Simulation summary

We ran DFT-PBEsol on Gd at the Ti position (GdTi) in LiNbO3-type ZnTiO3 (1 in 8) and found that its net spin magnetic moment per cell is 6.048 μ_B and its max. atomic spin moment m_s is 6.656 μ_B.
When Ta at the Cd position (TaCd) in wurtz-stannite Cu2CdSiSe4 (1 in 4) is calculated with DFT-PBEsol, the net spin magnetic moment per cell is 0.925 μ_B and the max. atomic spin moment m_s is 0.442 μ_B.
When a neutral Sc vacancy (VSc) in ScZn2SbO6 (#146) (40-atom cell) is calculated with DFT-r2SCAN, the net spin magnetic moment per cell is 3 μ_B and the max. atomic spin moment m_s is 0.273 μ_B.
When Lu at the Ti position (LuTi) in half-Heusler TiPtGe (#216) (1 in 8) is calculated with DFT-HSE06 (remark: doubtful), the net spin magnetic moment per cell is 0.250 μ_B and the max. atomic spin moment m_s is 0.030 μ_B.
When V substituting for W in Rb3NaW2O8 (P-3m1) (1 in 6) is calculated with vdW-DF-cx, the net spin magnetic moment per cell is 1 μ_B and the max. atomic spin moment m_s is 0.417 μ_B.
We ran DFT-HSE06 on a neutral Ni vacancy (Vac_Ni) (site 2 of 5) in vanadium nickel germanide VNi14Ge (#123) (32-atom cell) and found that its net spin magnetic moment per cell is 17.11 μ_B and its max. atomic spin moment m_s is 1.222 μ_B.
We ran DFT-r2SCAN on Ru at the Al position (RuAl) in 2H-CuAlO2 (#194) (5.56% Ru) and found that its net spin magnetic moment per cell is 1 μ_B and its max. atomic spin moment m_s is 0.690 μ_B.
When a neutral Cl interstitial in MgH6Cu3O6Cl2 (P-3m1) (36-atom cell) is calculated with WC, the net spin magnetic moment per cell is 5 μ_B and the max. atomic spin moment m_s is 0.513 μ_B.
We ran r2SCAN+SOC on Mg at the Ga position (MgGa) (site 2 of 7) in ordered Ga0.875Al0.125N (#156) (14.3% Mg) and found that its net spin magnetic moment per cell is 0.900 μ_B, its max. atomic spin moment m_s is 0.589 μ_B and its largest single-atom μ_orb (magnitude) is 0.001 μ_B.
We ran DFT (LDA) on a neutral Br vacancy (VBr) (4-fold site) in sodium thallium bromide Na3Tl2Br5 (#12) (30-atom cell) and found that its net spin magnetic moment per cell is 0.996 μ_B and its max. atomic spin moment m_s is 0.337 μ_B.
When Re substituting for V in tetragonal scheelite BiVO4 (I41/a) (1 in 4) is calculated with DFT-r2SCAN, the net spin magnetic moment per cell is 2 μ_B and the max. atomic spin moment m_s is 1.133 μ_B.
When a neutral Rb-on-La antisite defect (RbLa) in rubidium lanthanum bismuth selenide Rb2LaBiSe4 (#10) (32-atom cell) is calculated with DFT (LDA) (remark: doubtful), the net spin magnetic moment per cell is 0.471 μ_B and the max. atomic spin moment m_s is 0.018 μ_B.
We ran OFR2 on Ti at the Sc position (TiSc) in francium rubidium scandium fluoride Fr2RbScF6 (#225) (1 in 4) and found that its net spin magnetic moment per cell is 1 μ_B and its max. atomic spin moment m_s is 0.895 μ_B.
We ran MS0 on Pb substituting for Ag in Cs2AgNbS4 (P-1) (1 in 4) and found that its net spin magnetic moment per cell is 1.001 μ_B and its max. atomic spin moment m_s is 0.258 μ_B.
We ran DFT-r2SCAN on Ni at the Ag position (NiAg) (site 2 of 2) in Ag2GaBO4 (#82) (25% Ni) and found that its net spin magnetic moment per cell is 1.042 μ_B and its max. atomic spin moment m_s is 1.060 μ_B.
When vanadium at the Ti position in ordered Hf0.25Zr0.5Ti0.25S2 (#156) (1 in 4) is calculated with rVV10, the net spin magnetic moment per cell is 1 μ_B and the max. atomic spin moment m_s is 0.987 μ_B.
When Re at the Si position (ReSi) (4-fold site) in benitoite-type BaSi4O9 (1 in 8) is calculated with DFT-PBEsol, the net spin magnetic moment per cell is 1 μ_B and the max. atomic spin moment m_s is 0.484 μ_B.
We ran DFT-r2SCAN on Zr at the Al position (ZrAl) in chalcopyrite AgAlSe2 (1 in 10) and found that its net spin magnetic moment per cell is 1 μ_B and its max. atomic spin moment m_s is 0.605 μ_B.
We ran DFT-PBEsol on a neutral Ga vacancy (VGa) (site 1 of 2) in ordered Ga0.4Al0.6P0.4Sb0.6 (#160) (40-atom cell) (remark: doubtful) and found that its net spin magnetic moment per cell is 0.255 μ_B and its max. atomic spin moment m_s is 0.063 μ_B.
When Sn substituting for Al in Ca4Al6O13 (I-43m) (1 in 12) is calculated with DFT-PBEsol (remark: doubtful: the moment doesn't fit the electron count, so bands are partly filled on this k-mesh), the net spin magnetic moment per cell is 0.750 μ_B and the max. atomic spin moment m_s is 0.096 μ_B.
When In at the Si position (InSi) in orthorhombic BeSiN2 (1 in 8) is calculated with optB88-vdW, the net spin magnetic moment per cell is 0.954 μ_B and the max. atomic spin moment m_s is 0.170 μ_B.
We ran r2SCAN+D3(BJ) on P at the S position (PS) (site 2 of 2) in Zr3S2Se4 (#156) (12.5% P) (remark: doubtful) and found that its net spin magnetic moment per cell is 0.333 μ_B and its max. atomic spin moment m_s is 0.065 μ_B.
When a neutral Al vacancy (VAl) (site 5 of 6) in Al6P2As3Sb (#156) (48-atom cell) is calculated with DFT-PBEsol (remark: doubtful: the moment doesn't fit the electron count, so bands are partly filled on this k-mesh), the net spin magnetic moment per cell is 0.778 μ_B and the max. atomic spin moment m_s is 0.218 μ_B.
When Ta at the vanadium position (Ta_V) (site 2 of 3) in vanadium tin oxide V3SnO8 (#3) (1 in 6) is calculated with HSEsol, the net spin magnetic moment per cell is 6 μ_B and the max. atomic spin moment m_s is 1.783 μ_B.